Zr$_{4}$NiSi$_{4}$ (space group C2/m) was studied in r²SCAN, where its mean ε2 over 800–2500 nm (interband only, no Drude term) equals 31.
BaYMgNbO$_{6}$ (space group P1) was studied in r²SCAN, where its RI for light linearly polarised in the direction θ = 35° (from z), φ = 96° (from x) equals 2.050, its RI for light linearly polarised in the direction θ = 57° (from z), φ = −104° (from x) equals 2.077 and its RI for light linearly polarised in the direction θ = 81° (from z), φ = −8° (from x) equals 2.103.